Within DFT-r2SCAN, hexagonal Ti2NiPtAl2 [P-6m2] is found to have a formation energy relative to the convex hull of 52 meV atom⁻¹, a crystal binding energy relative to isolated atoms of 5.22 eV atom⁻¹, an electronic density of states at the Fermi level N(EF) of 0.53 per eV per atom, an unrenormalized Sommerfeld coefficient γ0 of 7.44 mJ/(mol K²), a volumetric mass density of 7.62 g cm⁻³ and a ΔEf with SOC of -0.734 eV atom⁻¹.